Simulation summary

* TlTaS3 (Pnma): r²SCAN+rVV10 magnetic moment 0.00 μB/formula unit